First-principles data

| compound | symmetry | theory | net magnetic moment [μB/formula unit] |
|---|---|---|---|
| AlCo3Ge2 | #191 | PBEsol+SOC | 0.21 |